Simulation summary

Formula  Case  Functional  Remark  Result
amorphous Te$_{33.33}$O$_{66.67}$  Sb$_{\mathrm{Te}}$ defect, site-averaged  hybrid DFT (HSE06)  this method missed its lab check; a learned potential made the glass  vertical transition level (0 → +1) relative to the valence band maximum 0.29 eV; vertical charge transition level below the CBM, charge 0 to +1 3.63 eV; vertical transition level (0 → -1) relative to the valence band maximum 2.51 eV; vertical charge transition level below the CBM, charge 0 to -1 1.41 eV
amorphous Zr2Al2O7  electrons trapped by the film itself, mean over sites  hybrid DFT (HSE06)  this method missed its lab check; a learned potential made the glass  vertical transition level (-1 → 0) relative to the valence band maximum 3.54 eV; vertical charge transition level below the CBM, charge -1 to 0 1.73 eV; vertical transition level (-2 → -1) relative to the valence band maximum 3.94 eV; vertical charge transition level below the CBM, charge -2 to -1 1.33 eV
amorphous La$_{20}$Al$_{20}$O$_{60}$  Ge$_{\mathrm{La}}$ defect, site-averaged  hybrid DFT (HSE06)  this method missed its lab check; a learned potential made the glass; only 1 of 6 sites gave a value  vertical transition level (+1 → 0) relative to the valence band maximum 5.44 eV; vertical charge transition level below the CBM, charge +1 to 0 -0.22 eV
amorphous Si$_{33.33}$O$_{66.67}$  Cl$_{\mathrm{O}}$ defect, site-averaged  hybrid DFT (HSE06)  this method missed its lab check; a learned potential made the glass; HSE06 spreads holes too much in silica  vertical transition level (-1 → 0) relative to the valence band maximum 2.10 eV; vertical charge transition level below the CBM, charge -1 to 0 5.39 eV
amorphous Hf$_{33.33}$O$_{66.67}$  Pt$_{\mathrm{i}}$ defect, site-averaged  hybrid DFT (HSE06)  this method missed its lab check; a learned potential made the glass  vertical transition level (+4 → +3) relative to the valence band maximum 3.06 eV; vertical charge transition level below the CBM, charge +4 to +3 2.56 eV; vertical transition level (+3 → +2) relative to the valence band maximum 2.68 eV; vertical charge transition level below the CBM, charge +3 to +2 2.94 eV; vertical transition level (+2 → +1) relative to the valence band maximum 4.77 eV; vertical charge transition level below the CBM, charge +2 to +1 0.85 eV
amorphous Al$_{40}$O$_{60}$  Cd$_{\mathrm{Al}}$ defect, site-averaged  hybrid DFT (HSE06)  this method missed its lab check; a learned potential made the glass; only 2 of 6 sites gave a value  vertical transition level (-1 → 0) relative to the valence band maximum 0.32 eV; vertical charge transition level below the CBM, charge -1 to 0 5.29 eV
amorphous Hf2Si2O5N2  Ru on Hf's site, mean over sites  hybrid DFT (HSE06)  this method missed its lab check in oxides; a learned potential made the glass; only 3 of 6 sites gave a value  vertical transition level (0 → +1) relative to the valence band maximum 0.13 eV; vertical charge transition level below the CBM, charge 0 to +1 4.27 eV
amorphous Ti$_{33.33}$O$_{66.67}$  Cl$_{\mathrm{i}}$ defect, site-averaged  hybrid DFT (HSE06)  this method missed its lab check; a learned potential made the glass  vertical transition level (0 → +1) relative to the valence band maximum 0.20 eV; vertical charge transition level below the CBM, charge 0 to +1 4.04 eV; vertical transition level (0 → -1) relative to the valence band maximum 3.12 eV; vertical charge transition level below the CBM, charge 0 to -1 1.12 eV
amorphous Si$_{42.86}$N$_{57.14}$  Na$_{\mathrm{Si}}$ defect, site-averaged  hybrid DFT (HSE06)  this method missed its lab check in oxides; a learned potential made the glass  vertical transition level (-2 → -3) relative to the valence band maximum 3.83 eV; vertical charge transition level below the CBM, charge -2 to -3 0.42 eV; vertical transition level (-3 → -2) relative to the valence band maximum 1.43 eV; vertical charge transition level below the CBM, charge -3 to -2 2.81 eV
amorphous HfSiO4  Ti on Si's site, mean over sites  hybrid DFT (HSE06)  this method missed its lab check; a learned potential made the glass  vertical transition level (-1 → 0) relative to the valence band maximum 3.27 eV; vertical charge transition level below the CBM, charge -1 to 0 2.66 eV; vertical transition level (-2 → -1) relative to the valence band maximum 3.12 eV; vertical charge transition level below the CBM, charge -2 to -1 2.84 eV
amorphous GeO2  H on O's site, mean over sites  hybrid DFT (HSE06)  this method missed its lab check; a learned potential made the glass; only 1 of 6 sites gave a value  vertical transition level (+1 → 0) relative to the valence band maximum 4.53 eV; vertical charge transition level below the CBM, charge +1 to 0 0.78 eV
amorphous La$_{18.18}$Si$_{18.18}$O$_{63.64}$  P$_{\mathrm{Si}}$ defect, site-averaged  hybrid DFT (HSE06)  this method missed its lab check; a learned potential made the glass; only 2 of 6 sites gave a value  vertical transition level (0 → +1) relative to the valence band maximum 1.77 eV; vertical charge transition level below the CBM, charge 0 to +1 4.25 eV; vertical transition level (0 → -1) relative to the valence band maximum 5.60 eV; vertical charge transition level below the CBM, charge 0 to -1 0.43 eV
amorphous HfAl2O5  Si on O's site, mean over sites  hybrid DFT (HSE06)  this method missed its lab check; a learned potential made the glass; only 1 of 6 sites gave a value  vertical transition level (0 → -1) relative to the valence band maximum 5.93 eV; vertical charge transition level below the CBM, charge 0 to -1 -0.39 eV
amorphous Nb$_{28.57}$O$_{71.43}$  Cl$_{\mathrm{O}}$ defect, site-averaged  hybrid DFT (HSE06)  this method missed its lab check; a learned potential made the glass; only 1 of 6 sites gave a value  vertical transition level (+1 → 0) relative to the valence band maximum 4.42 eV; vertical charge transition level below the CBM, charge +1 to 0 0.03 eV; vertical transition level (0 → -1) relative to the valence band maximum 4.12 eV; vertical charge transition level below the CBM, charge 0 to -1 0.22 eV
amorphous La$_{40}$O$_{60}$  H$_{\mathrm{i}}$ defect, site-averaged  hybrid DFT (HSE06)  this method missed its lab check; a learned potential made the glass  vertical transition level (0 → +1) relative to the valence band maximum 2.95 eV; vertical charge transition level below the CBM, charge 0 to +1 1.80 eV; vertical transition level (-1 → 0) relative to the valence band maximum 0.13 eV; vertical charge transition level below the CBM, charge -1 to 0 4.66 eV
amorphous Y2O3  Ga on Y's site, mean over sites  hybrid DFT (HSE06)  this method missed its lab check; a learned potential made the glass; only 1 of 6 sites gave a value  vertical transition level (+1 → 0) relative to the valence band maximum 2.30 eV; vertical charge transition level below the CBM, charge +1 to 0 2.71 eV
amorphous MgAl2O4  interstitial H, mean over sites  hybrid DFT (HSE06)  this method missed its lab check; a learned potential made the glass; only 1 of 6 sites gave a value  vertical transition level (0 → -1) relative to the valence band maximum 5.06 eV; vertical charge transition level below the CBM, charge 0 to -1 0.28 eV
amorphous Si$_{36.36}$O$_{45.45}$N$_{18.18}$  Vac$_{\mathrm{O}}$ defect, site-averaged  hybrid DFT (HSE06)  this method missed its lab check in oxides; a learned potential made the glass; HSE06 spreads holes too much in silica; only 1 of 6 sites gave a value  vertical transition level (+1 → +2) relative to the valence band maximum -1.10 eV; vertical charge transition level below the CBM, charge +1 to +2 6.18 eV; vertical transition level (0 → -1) relative to the valence band maximum 6.68 eV; vertical charge transition level below the CBM, charge 0 to -1 -0.73 eV
amorphous Si2N2O  interstitial Cu, mean over sites  hybrid DFT (HSE06)  this method missed its lab check in oxides; a learned potential made the glass; only 1 of 6 sites gave a value  vertical transition level (+1 → 0) relative to the valence band maximum 4.29 eV; vertical charge transition level below the CBM, charge +1 to 0 0.34 eV
amorphous Al$_{25}$Si$_{12.5}$O$_{62.5}$  P$_{\mathrm{Si}}$ defect, site-averaged  hybrid DFT (HSE06)  this method missed its lab check; a learned potential made the glass; HSE06 spreads holes too much in silica  vertical transition level (0 → +1) relative to the valence band maximum 1.14 eV; vertical charge transition level below the CBM, charge 0 to +1 4.60 eV; vertical transition level (-1 → 0) relative to the valence band maximum 0.71 eV; vertical charge transition level below the CBM, charge -1 to 0 5.03 eV